compound & symmetry & theory & remark & result \\
\hline
alpha-tin & Fd-3m, No. 227 & DFT (r2SCAN) & - & unit-cell volume (8 atoms) 283.3 Å³ \\
Eu3Zn6As5P & P31m, No. 157 & MACE-MPA-0 (machine-learned potential) & - & unit-cell volume (15 atoms) 325.8 Å³; volume per atom 21.72 Å³ \\
CrIrBe4 & F-43m & DFT (r2SCAN) & - & cell volume (24 atoms) 228.7 Å³; volume per atom 9.530 Å³ \\
rocksalt hafnium nitride & Fm-3m, No. 225 & DFT (r2SCAN) & - & conventional cell volume 92.67 Å³; number of atoms in the cell 8 \\
ordered Ga0.8Al0.2As0.4Sb0.6 & Cm, No. 8 & B3LYP & - & unit cell volume (20 atoms) 552.9 Å³ \\
Mg3Au & Pm-3n, No. 223 & DFT (r2SCAN) & - & unit-cell volume 152.9 Å³; number of formula units Z 2; volume per atom 19.11 Å³ \\
Ca2SF2 & P-3m1, No. 164 & SCAN+rVV10 & - & volume of the unit cell (5 atoms) 85.70 Å³ \\
Ta3TeSe5 & Cm, No. 8 & r²SCAN+D3(BJ) & - & unit cell volume 411.2 Å³; number of formula units Z 2 \\
zincblende cadmium selenide & - & Stillinger-Weber (force field) & - & unit cell volume 221.4 Å³; number of formula units Z 4; volume per atom 27.68 Å³ \\
filled skutterudite LaRu4P12 & - & BEEF-vdW & - & unit cell volume 535.5 Å³; number of atoms in the cell 34 \\
Mg3HfZr2Ni6 & Immm & DFT-PBEsol & - & conventional cell volume (24 atoms) 351.2 Å³; volume per atom 14.63 Å³ \\
BeAl2C2 & I-42d & DFT-PBEsol & - & cell volume V (20 atoms) 199.2 Å³ \\
CuAuBe2 & Fm-3m & DFT (r2SCAN) & - & unit cell volume 178.9 Å³; number of atoms in the cell 16 \\
MoPtGa & Cmmm, No. 65 & r²SCAN+SOC & - & volume of the conventional unit cell (Z = 4) 182.7 Å³; volume per atom 15.23 Å³ \\
Yb2O3 (ytterbium oxide) & Ia-3, No. 206 & DFT (r2SCAN) & - & cell volume V 1127 Å³; number of atoms in the cell 80 \\
Sr3MgGeN4 & Pnna, No. 52 & hybrid DFT (HSE06) & - & cell volume (36 atoms) 587.5 Å³ \\
Sr2LuFeO6 & Fm-3m & DFT-PBEsol & not the ground state & volume of the unit cell (Z = 4) 501.5 Å³ \\
ordered Ga0.6Al0.4P0.2As0.8 & R3m, No. 160 & GFN1-xTB (tight binding) & - & volume of the conventional unit cell (hexagonal axes) 682.0 Å³; number of atoms in the cell 30; volume per atom 22.73 Å³ \\
In4SnSe8 & R3m & DFT (r2SCAN) & - & unit cell volume (hexagonal axes, 39 atoms) 1069 Å³ \\
Nb3VPt8 & Immm & SevenNet-l3i5 (machine-learned potential) & - & unit cell volume (24 atoms) 392.1 Å³ \\
MoZrCrN3 & P3m1, No. 156 & MACE-MPA-0 (machine-learned potential) & not the ground state & unit-cell volume 62.15 Å³; number of atoms in the cell 6; volume per atom 10.36 Å³ \\
Ga3AsSb2 & Imm2 & DFT-PBEsol & - & cell volume 319.9 Å³; number of atoms in the cell 12 \\
NaTaO3 & R3c & DFT-PBEsol & - & cell volume V (hexagonal axes) 355.7 Å³; number of atoms in the cell 30; volume per atom 11.86 Å³ \\
HgInAsSe & R3m, No. 160 & hybrid DFT (HSE06) & - & unit cell volume (hexagonal axes, 12 atoms) 347.6 Å³; volume per atom 28.97 Å³ \\